{"compound": "Na2PdAuIn4", "space_group": "Amm2", "method": "r2SCAN", "n(Pd 4d) per atom summed over filled states": 9.4, "centre of gravity of the occupied Pd 4d states with respect to the Fermi energy [eV]": -3.01, "n(Au 5d) per atom summed over filled states": 9.6, "centre of gravity of the occupied Au 5d states with respect to the Fermi energy [eV]": -4.96, "n(In 5s) per atom summed over filled states": 1.2, "centre of gravity of the occupied In 5s states with respect to the Fermi energy [eV]": -5.55}
{"compound": "Br7 In3 Se1", "space_group": "P3m1", "method": "r2SCAN+rVV10", "mean Bader charge on indium atoms [e]": 1.45, "mean Bader charge on selenium atoms [e]": -0.69, "mean Bader charge on bromine atoms [e]": -0.52}
{"compound": "RuIrCu", "space_group": "P4/nmm", "method": "r2SCAN", "unscreened plasma frequency [eV]": 6.10, "RMS Fermi velocity [×10⁵ m/s]": 4.99, "resistivity–mean free path product (ρλ) [×10⁻¹⁶ Ω m²]": 7.41, "ω_p,min [eV]": 4.66, "ω_p,max [eV]": 6.70, "resistivity scaling figure of merit ρλ for the best axis [×10⁻¹⁶ Ω m²]": 6.14}
{"compound": "Eu1 Ge2 O7 Sc1", "space_group": "C2", "method": "r2SCAN", "energy above the ground-state hull [meV/atom]": 13, "cohesive energy [eV/atom]": 5.71, "crystal density [g/cm³]": 5.14}
{"compound": "Bi1 C1 O3", "space_group": "R-3m", "method": "r2SCAN+rVV10", "vibrational contribution to the free energy at 50 K [meV/atom]": 94, "vibrational contribution to the free energy at 100 K [meV/atom]": 91, "vibrational contribution to the free energy at 200 K [meV/atom]": 77, "vibrational contribution to the free energy at 298 K [meV/atom]": 57, "vibrational contribution to the free energy at 600 K [meV/atom]": -38, "vibrational contribution to the free energy at 1000 K [meV/atom]": -213}
{"compound": "Al1 O5 Ti2", "space_group": "Cmcm", "method": "PBEsol+DMFT at 600 K", "magnetic-ion contribution to the states at the poorer edge of the DMFT gap (0 if there is no gap or a wide band sets it) [%]": 0.00}
{"compound": "Al2 Gd1 Hg1 Mg3 Y2", "space_group": "Amm2", "method": "r2SCAN", "D(E_F) [per eV per atom]": 0.44}
{"compound": "As4 Ca3 Ge2", "space_group": "P21/c", "method": "r2SCAN", "shear elastic modulus [GPa]": 36.1, "Young's modulus E [GPa]": 87.8, "Poisson's ratio ν": 0.21, "crystal density [g/cm³]": 4.24, "K [GPa]": 51.0, "universal anisotropic index": 0.27}
{"compound": "W2NiRu", "space_group": "P4/mmm", "method": "r2SCAN", "remark": "metallic, and in good metals electrons carry most of the heat", "electronic part of the thermal conductivity at room temperature derived from the electrical resistivity via the W–F law [W m-1 K-1]": 52, "Pugh's ductility index (B/G)": 2.31, "longitudinal sound velocity v_L [km s⁻¹]": 5.52, "transverse speed of sound [km s⁻¹]": 2.89, "average acoustic velocity [km s⁻¹]": 3.23, "Debye temperature (Θ_D) [K]": 401, "minimum phonon thermal conductivity [W m-1 K-1]": 1.1}
{"compound": "Cu3Al3Se4S2", "space_group": "Cm", "method": "r2SCAN", "V/N [Å³/atom]": 21}
{"compound": "β-Si3N4", "space_group": "P63/m", "system": "Pd on Si's site, in the growth that favours it most", "method": "r2SCAN with HSE06 band edges", "formation energy at the VBM for charge state 0 [eV]": 7.69, "formation energy at the VBM for charge state -1 [eV]": 9.54, "formation energy at the VBM for charge state -2 [eV]": 12.47, "formation energy at the VBM for charge state -3 [eV]": 16.44, "formation energy at the VBM for charge state -4 [eV]": 20.98}
{"compound": "CdI2-type silicon(IV) sulfide", "space_group": "P-3m1", "method": "r2SCAN+rVV10", "E_f [eV/atom]": -0.7, "expt.": "SiS2 (Ibam): formation enthalpy = -250.6 kJ/mol, or -0.8658 eV/atom (298 K)"}
{"compound": "amorphous 68.4SnO2–26.3Ga2O3–5.3Al2O3 (mol%)", "method": "r2SCAN with HSE06's shift", "remark": "a learned potential made the glass", "n at 633 nm": 1.997}
{"compound": "Au1 Sn1 Y2", "space_group": "Amm2", "system": "Au 4f7/2 core electrons", "method": "HSE06", "BE relative to E_F [eV]": 83.72}
{"compound": "m-zirconium oxide", "system": "Cl–Si complex (Cl_O–Si_Zr)", "method": "HSE06", "remark": "Cl_O–Si_Zr(+5) can rearrange into a lower defect; Cl_O–Si_Zr(+5) may not be converged; the host may rearrange around Cl_O–Si_Zr(+5); the host may rearrange around Cl_O(+3)", "complex binding energy (Cl_O^{3+} + Si_Zr^{+} + h⁺ ⇌ (Cl_O–Si_Zr)^{5+}, positive if bound) [eV]": 0.97}
{"compound": "In2 P3 Rb1 Zn1", "space_group": "Ama2", "method": "HSE06", "calculated direct band gap [eV]": 1.17}
{"compound": "Ga1 In3 Pt4 Sr2", "space_group": "P-4m2", "method": "r2SCAN", "reflectivity for light of wavelength 450 nm [%]": 51, "reflectivity for light of wavelength 550 nm [%]": 63, "reflectivity for light of wavelength 633 nm [%]": 66, "reflectivity for light of wavelength 650 nm [%]": 66}
{"compound": "Ag1 Ga1 Sn2", "space_group": "P4/mmm", "method": "r2SCAN", "average Bader volume per Ag atom [Å³]": 20.2, "average Bader volume per Ga atom [Å³]": 20.3, "average Bader volume per Sn atom [Å³]": 24.4}
{"compound": "Cmcm Sr3Sn2O7(100) on Pm-3m SrTiO3(110), fit 3", "method": "r2SCAN+rVV10 with HSE06 band edges", "valence band offset of Sr3Sn2O7 with respect to SrTiO3 [eV]": -0.858, "conduction band offset of Sr3Sn2O7 with respect to SrTiO3 [eV]": -0.0635}
{"compound": "C12H11N3O5", "space_group": "P21", "method": "r2SCAN+rVV10", "conduction-band density-of-states effective mass [m_0]": 7.5, "electron effective density of states (Nc) at room temperature [cm⁻³]": 5.1e+20, "energy difference between the first and second conduction bands [eV]": 0.04, "m_h* [m_0]": 4.6, "density-of-states mass m_d* for holes [m_0]": 9.0, "effective density of states for holes at room temperature [cm⁻³]": 6.8e+20}
{"compound": "Mn1 O6 Sr5", "space_group": "Pca21", "method": "HSE06", "calculated electronic band gap [eV]": 3.2}
{"compound": "SnGe4Te4Se", "space_group": "R3m", "system": "holes", "method": "r2SCAN with spin–orbit coupling", "remark": "The undoped crystal's own electrons and holes change the coefficient by 10 μV/K or more up to 10¹⁸ per cm³ at 600 K and up to 10¹⁹ at 900 K, and the second set's often at heavier doping and lower temperature too. Those values hang on the gap, and on giving electrons and holes the same relaxation time. r2SCAN usually makes a gap too narrow. HSE06 gives these bands a gap of 0.61 eV", "600 K Seebeck coefficient when doped to 1e+18 carriers per cubic centimeter [uV/K]": 363, "600 K Seebeck coefficient when doped to 1e+19 carriers per cubic centimeter [uV/K]": 379, "600 K Seebeck coefficient when doped to 1e+20 carriers per cubic centimeter [uV/K]": 196, "600 K Seebeck coefficient when doped to 1e+21 carriers per cubic centimeter [uV/K]": 60}
{"compound": "ScHf3Ir12", "space_group": "P4/mmm", "method": "r2SCAN", "D(E_F) [per eV per atom]": 0.84}
{"compound": "ZrSeSI2", "space_group": "P-1", "method": "HSE06", "calculated electronic band gap [eV]": 2.0}